Calculated properties

formula & symmetry & system & functional & remark & result \\
\hline
kesterite Cu2ZnGeS4 & - & - & r2SCANh & - & static k value 9 \\
Ca2Pd4ZnSb3 & P-4m2, No. 115 & - & r2SCAN meta-GGA & - & electron occupation of the 4d subshell per palladium atom 9.4; E_F-referenced center of mass of the occupied Pd 4d partial DOS -3.43 eV; electron occupation of the 3d subshell per zinc atom 10; E_F-referenced center of mass of the occupied Zn 3d partial DOS -7.54 eV; electron occupation of the 5s subshell per antimony atom 1.6; E_F-referenced center of mass of the occupied Sb 5s partial DOS -10.01 eV \\
C4H6I2N2Zn & Cmcm, No. 63 & at 4 GPa & rVV10 & - & lowest zone-centre optic mode frequency (negative when imaginary) -262.2 cm^-1 \\
AgInGeTe4 & I-4, No. 82 & - & r2SCAN+rVV10 and r2SCAN & - & Fröhlich coupling constant α for electrons 0.335; stabilisation energy of the electron polaron 5.9 meV; m*_pol (electron) 0.54 m_0; Fröhlich α (holes) 0.300; E_bind of the hole polaron 5.2 meV; h⁺ polaron eff. mass 0.40 m_0 \\
C18H24Br4I2S8 & C2/m, No. 12 & - & r2SCAN+rVV10 & - & average partial charge on carbon by Bader partitioning -0.13 e; average partial charge on hydrogen by Bader partitioning 0.03 e; average partial charge on sulfur by Bader partitioning 0.39 e; average partial charge on iodine by Bader partitioning 0.15 e; average partial charge on bromine by Bader partitioning -0.44 e \\
amorphous Ge0.25As0.15Te0.6 & - & - & r2SCAN with HSE06's shift & a learned potential made the glass & index of refraction (n) for 1550 nm light 4.204 \\
CuAlTe2 & R3m, No. 160 & - & r2SCAN+rVV10 & - & formation energy -0.3 eV per atom \\
Hf3NiIr2GaAl2 & Amm2, No. 38 & Mössbauer hyperfine parameters of 193Ir & r2SCAN meta-GGA & - & Ir Mössbauer shift δ (w.r.t. Ir metal) 1.47 mm/s \\